formula  symmetry  method  cell volume V [Å³]  number of formula units Z  volume per atom [Å³]
W3MoSe12  P4/mmm, #123  PET-MAD-S 1.6 (machine-learned potential)  468.0  1  29.25